First-principles data

HSE06 gives Ga3Hf2Ir3Mg3Ti [Imm2] an average distance from Hf to its 8 nearest neighbors of 2.773 Å.